Simulation summary

formula  space group  method  result
Sc$_3$Hf$_2$ZrP$_6$  C2/m  PBEsol  density of states within about 0.4 eV of the Fermi level 0.345 states/eV per atom; shear modulus (Hill average) 77.86 GPa; Young's modulus (Hill average) 193.7 GPa; highest zone-centre vibration of the computed cell 358.9 cm⁻¹; energy of mixing from ScHfP2 and ScZrP2 in the R-3m structure -0.261 meV/atom; Poisson's ratio (Hill average) 0.244
V$_{13}$W$_3$  Amm2  r2SCAN  density of states within about 0.4 eV of the Fermi level 1.373 states/eV per atom